DFT results

[r2SCAN meta-GGA] orthorhombic Zr6Rh5Cu [Immm, No. 71]: volume = 18 Å³/atom
[r2SCAN meta-GGA] monoclinic BiInO4(110) [P2/c, No. 13], top layer 2 O, then BiIn: tensile surface stress averaged over directions = -0.8 N/m
[DFT-LDA] orthorhombic RhSn2 [Cmce, No. 64], +2% uniaxial strain along [100] (remark: doubtful: the average over energy may be far from the value at the Fermi level itself, and can even change the other way): density of states within about 0.4 eV of the Fermi level = 0.384 states/eV per atom
[HSE06+BSE] AgBC4P3N [R3m]: binding energy of the lowest direct exciton = 1.685 eV, energy of the lowest bright exciton = 2.799 eV
[r2SCAN meta-GGA] tetragonal Ta4CoCu [P4/mcc, No. 124]: shear modulus = 81.8 GPa, Young's modulus = 218 GPa, Poisson ratio = 0.33, density = 15 g/cm³, hydrostatic bulk modulus = 219 GPa, universal anisotropy index = 0.04
[MACE-MPA-0 (machine-learned potential)] tetragonal AuBSe2 [I-42d, No. 122]: energy of formation = 0.1 eV/atom
[r2SCAN meta-GGA] tetragonal Ca2YInO [P4/mmm, No. 123]: states at the Fermi level = 0.073 per eV per atom
[r2SCAN meta-GGA] monoclinic Pd2Pt3Ge2 [C2/m, No. 12]: states at Fermi level with spin-orbit coupling = 0.37 per eV per atom
[r2SCANh] monoclinic K2CuIn3Se6 [C2/c, No. 15]: calculated band gap = 1.8 eV
[rev-vdW-DF2] tetragonal Cu2AuAsSe4 [I-42m, No. 121] (remark: doubtful: it includes the strain energy of another functional's geometry): energy of formation = 0.0 eV/atom
[r2SCAN meta-GGA] monoclinic Rh4Ir3Cu [C2/m, No. 12]: states at the Fermi level per eV per atom of its element (Rh 4d) = 0.75, states at the Fermi level per eV per atom of its element (Ir 5d) = 0.79, states at the Fermi level per eV per atom of its element (Cu 3d) = 0.28
[r2SCAN meta-GGA] tetragonal CrZn2Ga [P4/mmm, No. 123]: shear modulus = 66.8 GPa, Young's modulus = 163 GPa, Poisson ratio = 0.22, density = 7.32 g/cm³, hydrostatic bulk modulus = 96.7 GPa, universal anisotropy index = 0.09
[r2SCAN meta-GGA] cubic TaMo2Cr [F-43m, No. 216]: states at the Fermi level per eV per atom of its element (Ta 5d) = 0.23, states at the Fermi level per eV per atom of its element (Mo 4d) = 0.42, states at the Fermi level per eV per atom of its element (Cr 3d) = 0.95
[r2SCAN with HSE06 band edges] orthorhombic MgZn2S3 [Imm2, No. 44], V_{S} center, site 4d at 0 0.17 0.26: zero phonon line (electron capture at charge +1) = 2.09 eV, mean phonon energy (electron capture at charge +1) = 16 meV, classical barrier to nonradiative capture (electron capture at charge +1) = 0.10 eV
[r2SCAN+rVV10] monoclinic LiPbVO4 [P21/m, No. 11]: hole mass (at 18° from the normal to the ab plane) = 2.1 m_e, hole mass (along b) = 3.7 m_e, hole mass (at 18° from a) = 7.0 m_e
[HSE06 hybrid DFT] rock-salt hafnium carbide [Fm-3m, No. 225], +1% uniaxial strain along [110]: volume = 13 Å³/atom
[r2SCAN+rVV10] Sr6Sb3O2 [I4/mmm]: volume = 30 Å³/atom
[r2SCAN+rVV10] trigonal KTlTcCl6 [P-31c, No. 163]: volume = 30 Å³/atom
[r2SCAN, with a core hole] triclinic Cu3Mo2O9 [P-1, No. 2]: mean O 1s binding energy with a core hole = 529.22 eV
[WC] C13H6S12 [P-1]: calculated smallest direct gap = 1.151 eV
[r2SCAN+rVV10] Bi2SeS2 [Immm]: field gradient Vzz (S) = 4.56 ×10²¹ V/m², field gradient's asymmetry (S) = 0.33, quadrupole coupling size (S) = 7.65 MHz, highest NQR line (S) = 3.89 MHz
[r2SCAN + SOC] trigonal BiB2O4F [P32, No. 145], mobile holes (h⁺) (remark: The holes are so heavy that they may hop rather than move in bands, which the calculation assumes): highest power factor over relaxation time (300 K) = 14 ×10¹⁰ W/(m K² s), highest power factor over relaxation time (600 K) = 20 ×10¹⁰ W/(m K² s), highest power factor over relaxation time (900 K) = 21 ×10¹⁰ W/(m K² s)
[HSE06 hybrid DFT] orthorhombic Ag2In [Cmcm, No. 63], +0.75% biaxial strain in the (001) plane: volume = 19 Å³/atom
[r2SCAN+rVV10] cubic Fr2AgScBr6 [Fm-3m, No. 225]: mean Bader basin volume (Fr) = 41.6 Å³, mean Bader basin volume (Ag) = 19.4 Å³, mean Bader basin volume (Sc) = 10.4 Å³, mean Bader basin volume (Br) = 36.0 Å³
[r2SCAN+rVV10 with HSE06 band edges] Gd2Sn2O7(110) on top of K2Se3(100) (remark: 4f levels left out): valence offset (film less substrate) = -1.77 eV, conduction offset (film less substrate) = 1.31 eV
[r2SCAN meta-GGA] tetragonal TiRhCuZn [I-4m2, No. 119]: interband ε2 (0.5 eV) = 66, interband ε2 (0.75 eV) = 41, interband ε2 (1 eV) = 32, interband ε2 (1.25 eV) = 32, interband ε2 (1.5 eV) = 30, interband ε2 (2 eV) = 27
[r2SCAN with HSE06 band edges] tetragonal Nd2Ti2O5S2 [I4/mmm, No. 139], H_{i} center, in the growth that favours it most: formation energy with Fermi level at valence band top (charge 0) = 1.86 eV, formation energy with Fermi level at valence band top (charge -1) = 3.98 eV
[r2SCAN meta-GGA] monoclinic Ca2VO3(AsO4) [Cm, No. 8]: field gradient Vzz (Ca) = 2.40 ×10²¹ V/m², field gradient's asymmetry (Ca) = 0.69, quadrupole coupling size (Ca) = 2.36 MHz, highest NQR line (Ca) = 0.481 MHz, field gradient Vzz (V) = 4.69 ×10²¹ V/m², field gradient's asymmetry (V) = 0.31
[r2SCAN + SOC] monoclinic V3Cr2Ga2 [C2/m, No. 12]: magnetic anisotropy constant = 0.087 MJ/m³, magnetic anisotropy energy = 0.010 meV per magnetic atom
[r2SCAN + SOC] monoclinic SrMgF4 (strontium magnesium fluoride) [P21, No. 4]: valence spin splitting = 0.00 meV, conduction spin splitting = 0.00 meV
[DD-RSH-CAM] orthorhombic ordered MgSn0.5Ge0.5N2 [Pmn21, No. 31], V_{N} center, site 2a at 0 0.36 0.11 (remark: further charges may be stable): transition level above valence band (+3/+1) = 0.91 eV, transition level below conduction band (+3/+1) = 2.38 eV, transition level above valence band (+1/0) = 2.94 eV, transition level below conduction band (+1/0) = 0.35 eV
[r2SCAN meta-GGA] Sc4MoSi3 [I4/mcm]: field gradient Vzz (Sc) = -2.53 ×10²¹ V/m², field gradient's asymmetry (Sc) = 0.64, quadrupole coupling size (Sc) = 13.5 MHz, highest NQR line (Sc) = 2.76 MHz, field gradient Vzz (Mo) = -7.65 ×10²¹ V/m², field gradient's asymmetry (Mo) = 0.00